r2SCAN meta-GGA run on Ni₉SnTi₂ (#123) finished: mean net atomic charge of Ti from Bader analysis = 1.46 e, mean net atomic charge of Ni from Bader analysis = -0.39 e, mean net atomic charge of Sn from Bader analysis = 0.57 e
r2SCAN meta-GGA run on Al₈DyFe₄(101) (#139), terminated by Al over Fe₂Al₂ and, on the other side, terminated by Al over DyFe₂Al₂ finished: mean surface excess energy per unit area = 1.84 J/m², half the trace of the mean surface stress tensor (tensile positive) = 0.5 N/m
r2SCAN and r2SCAN+rVV10 run on Sr5P8 (C2/m) finished: ωLO,max = 474 1/cm
r2SCAN meta-GGA run on Cd2Zn3HgS5Te (P1) finished: cell volume per atom = 23.7 Å³ per atom
r2SCAN meta-GGA run on Pd₃Te₂(101̄1) (#155), terminated by PdTe over Pd finished: surface formation energy = 0.55 J/m²
r2SCAN meta-GGA run on Co₃IrSc₂ (#166) finished: D_calc = 8.75 g/cm³
r2SCAN meta-GGA run on cubic pyrochlore Ge₂O₇Sc₂ finished: minimum Ge–O interatomic distance = 1.87 Å, minimum Sc–O interatomic distance = 2.08 Å
r2SCAN+rVV10 run on BrI₃U (#63) finished: heat of formation = -1.17 eV/atom [measured: BrI3U (phase not stated): formation enthalpy = -589.6 kJ/mol (single crystal, 298 K)]
r2SCAN meta-GGA run on YMn4Ga4Al4 (I4/mmm) finished: mean Y Bader volume = 15.5 Å3, mean Mn Bader volume = 15.7 Å3, mean Ga Bader volume = 18.4 Å3, mean Al Bader volume = 12.7 Å3
r2SCAN+rVV10 run on RbK2AsCl6 (R3) finished: ΔE_hull = 69 meV atom⁻¹, cohesive energy of the solid = 3.06 eV/atom, D_calc = 2.39 g/cm³
r2SCAN+rVV10 with HSE06 band edges run on Cd4Te3Se (P-43m), V on Cd's site finished: ZPL position for hole capture by a center of charge 0 = 0.80 eV, Franck–Condon shift for hole capture at charge 0 = 0.27 eV, mean phonon energy ħω for hole capture at q = 0 = 17 meV, lower bound on the HR factor for hole capture at charge 0 = 15.7, classical hole capture barrier from the configuration coordinate diagram (initial charge 0) = 0.27 eV, emission peak energy for radiative hole capture in charge state 0 = 0.53 eV
r2SCAN+rVV10 run on bilayer with MgPSe₃ on top of bismuth oxybromide finished: areal binding energy = 11.1 meV/Å², separation between the two sheets = 3.52 Å, interface dipole = 0.0306 eV
r2SCAN meta-GGA run on Ga₂MnV (#123) finished: imaginary part of the interband dielectric function at 3 eV = 15, imaginary part of the interband dielectric function at 5 eV = 13
r2SCAN+rVV10 run on P-6m2 TaN(10-10) on P42/mnm MgF2(100) (remark: this method failed a lab check: work of separation) finished: work of separation W_sep = 0.39 J/m²
r2SCAN+rVV10 with HSE06 band edges run on Cd3ZnTe4 (P-43m), F on Te's site finished: no-phonon line energy for electron trapping by the defect in charge state 0 = 1.03 eV, mean energy of the phonons coupled to electron capture by a center of charge 0 = 15 meV, classical electron capture barrier ΔEb (initial charge 0) = 0.05 eV
r2SCAN+rVV10 run on InMnTe₃Ti (#11) finished: mh* at 19° from [101̄] = 0.47 mₑ, mh* at 16° from [101] = 0.52 mₑ, hole mass along the b-axis = 0.74 mₑ
r2SCAN+rVV10 run on lanthanum oxyfluoride (101) [P4/nmm]/tungsten disulfide (0001) [P6₃/mmc] junction finished: work of separation W_sep = 0.350 J/m², shortest film–substrate distance = 2.91 Å, interface dipole = -0.0663 eV
PET-OMat-S (machine-learned potential) run on Al₃AsBP₃ (#25) finished: lowest zone-center optical phonon frequency (negative if imaginary) = 83.30 1/cm, lattice thermal conductivity at 300 K, averaged over x, y and z = 22.56 W m⁻¹ K⁻¹, mean κ_lat of the monoisotopic crystal at T = 300 K = 22.64 W m⁻¹ K⁻¹
PET-OMat-S (machine-learned potential) run on SnPb4S2Te3 (I4mm) finished: heat of formation = -0.40 eV/atom
HSE06 hybrid DFT run on C-type dysprosium oxide, Ge-on-Dy substitution, Wyckoff site 8a, x = 0, y = 0, z = 0 (remark: 4f levels left out) finished: E(−1/+1) - E_VBM = 3.48 eV, E_CBM - E(−1/+1) = 2.00 eV
r2SCAN meta-GGA run on Rh₂Sc (#227) finished: ε′(633 nm) = -18, imaginary dielectric function ε2(633 nm) = 39
r2SCAN+U shifted to the HSE06 gap run on CuF₆Mo (#2) finished: calculated onset energy in excess of the band gap Eg = 0.07 eV, E_onset (direct absorption, α = 10/μm) = 2.39 eV, α_dir(589 nm) = 0.00 per μm, ideal solar conversion efficiency of a 0.5 micron thick PV cell without phonon-assisted absorption = 16.7 %
r2SCAN+rVV10 with HSE06 band edges run on V2O3(SeO3)2 (P21/c), O vacancy, site 4e at 0.06 0.54 0.84, in the growth that favours it most (remark: further charges may be stable) finished: formation energy at the VBM for charge state +2 = -2.54 eV, formation energy at the VBM for charge state +1 = -0.31 eV, formation energy at the VBM for charge state 0 = 1.63 eV
PBE+D3 run on berthierite (FeS₄Sb₂) (#62) finished: spin magnetic moment of Fe = 0.00 Bohr magnetons
HISS run on CCu₃S₄ (#121) (remark: doubtful: the average over energy may be far from the value at the Fermi level itself, and can even change the other way) finished: average DOS within approximately ±0.2 eV of the Fermi level = 0.537 states/eV per atom
G0W0+BSE run on alpha-CF₄ (#15) finished: binding energy Eb of the lowest-energy direct exciton = 3.626 eV, energy of the lowest optically active exciton = 12.02 eV, RI at 589 nm (incl. excitons) = 1.296
G0W0 from r2SCAN (with r2SCAN's spin-orbit coupling added) run on Ag₂S₃Si (#14) finished: smallest direct bandgap in single-shot GW (G₀W₀) with spin–orbit effects = 2.83 eV, calculated energy of the minimum direct gap above Eg in G₀W₀ with SO coupling = 0.20 eV
r2SCAN meta-GGA run on double perovskite Ba₂MgMoO₆(110), terminated by 2 O over Ba₂MgMoO₂ finished: filled surface-state position with respect to the VB maximum = 0.49 eV, isotropic part of the surface stress tensor (positive for tension) = 0.3 N/m
r2SCAN meta-GGA run on Ba₂O₆PaRh (#225) finished: calculated minimum direct energy gap = 2.28 eV, calculated band gap with SOC = 2.17 eV
optB86b-vdW run on GeRuTe (#31) finished: cell volume per atom = 19.6 Å³ per atom
GGA-PBEsol run on Cl₆Fr₂GaK (#225) finished: static k value = 8.3
PET-MAD-S 1.6 (machine-learned potential) run on BaSrAuP (F-43m) finished: bulk modulus = 45 GPa